First-principles data

According to hybrid DFT (HSE06), CuLi5 (space group P4/mmm) has a lowest optical phonon at the zone centre (negative if imaginary) of 63.74 cm⁻¹.
According to DFT (r2SCAN), NbPd5Zn (space group P4/mmm) has a unscreened plasma energy of free electrons of 3.75 eV, a least unscreened plasma energy over polarisations of 2.82 eV, a lowest plasmon of 9.45 eV, a sunlight absorbed by an opaque piece of 42 %, a daylight through a 10 nm film of 10 % and a width of hyperbolic range of 0.00 eV.
At the DFT (PBEsol) level, InAl5P6 (space group C222) (-2.25% biaxial strain in the (001) plane, other dimensions held) shows a hole mass (harmonic mean over directions) of 0.346 m_e, an energy relative to the unstrained cell of 13.15 meV/atom and a mean in-plane stress, positive in tension of -4.591 GPa.
According to r2SCAN with HSE06 band edges, largely disordered CaZn on a HfO2 substrate, with 7 interfacial O atoms per nm² (remark: a learned potential made the glass; doubtful) has a hole barrier of 4.492 eV.